Within hybrid DFT (HSE06), CoPS in Pca21 is found to have a unit cell volume of 155.6 Å³ and a number of formula units Z of 4.
CrHf2O6 in P4_2/mnm, #136 was studied in DFT (PBE), where its unit cell volume equals 211.7 Å³ and its number of formula units Z equals 2.
Within DFT (PBEsol), Cs2HgSn3S8 in P2_12_12_1, #19 is found to have a unit cell volume of 1700 Å³ and a number of atoms in the cell of 56.
Within DFT (r2SCAN), Al2LaInSi in I4mm, #107 is found to have a unit cell volume of 217.8 Å³ and a number of formula units Z of 2.
ScAlAs2 in I-42d, #122 was studied in HSE06+D3, where its unit cell volume (16 atoms) equals 392.3 Å³ and its volume per atom equals 24.52 Å³.
Sr4Te3 in R-3m, #166 was studied in DFT (PBEsol), where its unit cell volume (hexagonal axes) equals 830.0 Å³, its number of formula units Z equals 3 and its volume per atom equals 39.52 Å³.
Hg2GeSe4 in I-42m, #121 was studied in hybrid DFT (HSE06), where its unit cell volume equals 406.1 Å³ and its number of atoms in the cell equals 14.
NiRuAl2 in I-4m2, #119 was studied in MACE-MPA-0 (machine-learned potential), where its unit cell volume (8 atoms) equals 104.0 Å³.
Within DFT (r2SCAN), La(SO4)Cl in P2_1/c, #14 is found to have a unit cell volume of 439.0 Å³ and a number of atoms in the cell of 28.
CdMgSTe in Pmm2 was studied in TM, where its unit cell volume equals 113.3 Å³ and its number of atoms in the cell equals 4.
CsGaSeTe in Fmmm, #69 was studied in DFT (PBE), where its unit cell volume equals 1151 Å³ and its number of formula units Z equals 8.
Within MACE-MPA-0 (machine-learned potential), HfTiTaN3 in I4mm, #107 is found to have a unit cell volume (12 atoms) of 130.2 Å³.
Y3Ni4In2 in C2/m, #12 was studied in DFT (r2SCAN), where its unit cell volume (Z = 2) equals 347.8 Å³.
Within DFT (r2SCAN), YPt3P in I4mm is found to have a unit cell volume of 173.2 Å³ and a number of formula units Z of 2.
ZrGa7 in Fm-3m, #225 was studied in hybrid DFT (HSE06), where its unit cell volume equals 571.7 Å³ and its number of atoms in the cell equals 32.
CSe2 in P42/mnm was studied in rVV10, where its unit cell volume (6 atoms) equals 178.6 Å³.
CuFeBr4 in P-42c, #112 was studied in r2SCAN+U+rVV10, where its unit cell volume (12 atoms) equals 333.0 Å³.
SnSi2O6 in C2, #5 was studied in rigid-ion Morse (force field), where its unit cell volume (18 atoms) equals 266.8 Å³ and its volume per atom equals 14.82 Å³.
Within r2SCAN+rVV10, Tl2RuCl6 in I4/mmm, #139 is found to have a unit cell volume (Z = 2) of 451.8 Å³.
SrLu2S4 in Pnma, #62 was studied in DFT (r2SCAN), where its unit cell volume (Z = 4) equals 656.6 Å³.
Within r2SCAN+D3(BJ)-ATM, C6H7N3OS in P2_1/c, #14 is found to have a unit cell volume (Z = 4) of 749.2 Å³.
Within DFT (r2SCAN), RuRh in P-6m2, #187 is found to have a unit cell volume of 27.20 Å³, a number of atoms in the cell of 2 and a volume per atom of 13.60 Å³.
SrCaNCl in R3m, #160 was studied in BLYP+D3(BJ), where its unit cell volume (hexagonal axes, Z = 3) equals 244.6 Å³.
α-phosphorus(V) nitride in C2/c, #15 was studied in DFT (r2SCAN), where its unit cell volume (Z = 4) equals 391.6 Å³ and its volume per atom equals 12.24 Å³.
Na2CrF4 in P2_1/c, #14 was studied in r2SCAN+U, where its unit cell volume (Z = 2) equals 177.1 Å³ and its volume per atom equals 12.65 Å³.
θ-CuAl2 in I4/mcm was studied in optB88-vdW, where its unit cell volume (12 atoms) equals 179.6 Å³ and its volume per atom equals 14.97 Å³.
Within DFT (PBE), Cs2AgBiCl6 double perovskite in Fm-3m is found to have a unit cell volume (Z = 4) of 1314 Å³ and a volume per atom of 32.85 Å³.
Within DFT (r2SCAN), CaPt3As in I4mm, #107 is found to have a unit cell volume (10 atoms) of 183.9 Å³ and a volume per atom of 18.39 Å³.
Within r2SCAN+D4, Au2HfAl in Fm-3m, #225 is found to have a unit cell volume (Z = 4) of 281.8 Å³.
Pb2Zn3P2O2 in I4/mmm, #139 was studied in PBE+D3(BJ), where its unit cell volume (18 atoms) equals 296.0 Å³.
Within DFT (r2SCAN), phenakite-type lithium selenate is found to have a unit cell volume (hexagonal axes, Z = 18) of 1570 Å³.
Within DFT (r2SCAN), CaNiSi2 in Cmcm, #63 is found to have a unit cell volume (16 atoms) of 266.7 Å³ and a volume per atom of 16.67 Å³.